{"compound": "silicon(IV) sulfide", "system": "nanosheet, two monolayers in the same orientation, sulfur above sulfur", "method": "PBEsol+D3(BJ)", "binding energy per unit area between the two layers [J/m^2]": 0.348}